With derived from HSE06, and from the study of self-trapping (r²SCAN, with the carrier's self-interaction removed), with any spin-orbit correction, we obtain for Hf3ZrO8 in P1 a calculated energy gap, corrected for any spin-orbit coupling, minus the depth of the self-trapped electron state below the CBM of 4.41 eV.